DFT results

DFT-r2SCAN predicts that LaAm₄O(BO₃)₃ (Cm, No. 8) has a net spin moment (with spin-orbit coupling) of 27.43 μB per formula unit.
DFT-r2SCAN predicts that Fr₄Pa₃Si₄O₁₇ (C2/m, No. 12) has a net spin moment (with spin-orbit coupling) of 0.84 μB per formula unit.
DFT-r2SCAN predicts that Cs4Pu3O10 (Amm2) has a net spin moment (with spin-orbit coupling) of 7.64 μB per formula unit.
r2SCAN+rVV10 gives Ba8Ag3Au (R-3m) a net spin moment (with spin-orbit coupling) of 0.68 μB per formula unit.
DFT-r2SCAN gives Ni₈Pt₃Ga (Cm, No. 8) a net spin moment (with spin-orbit coupling) of 6.39 μB per formula unit.
DFT-r2SCAN gives CaY2Pt (Cmcm) a net spin moment (with spin-orbit coupling) of 1.09 μB per formula unit.
DFT-r2SCAN gives HfCoIn (P6̄2m, No. 189) a net spin moment (with spin-orbit coupling) of 0.29 μB per formula unit.
DFT-r2SCAN predicts that TaV₅Ru₆ (Cmmm, No. 65) has a net spin moment (with spin-orbit coupling) of 4.63 μB per formula unit.
DFT-r2SCAN gives Pa8HfS17 (C2/m) a net spin moment (with spin-orbit coupling) of 9.11 μB per formula unit.
r2SCAN+U gives RbK₄Pu₃O₁₂ (I4/m, No. 87) a net spin moment (with spin-orbit coupling) of 4.68 μB per formula unit.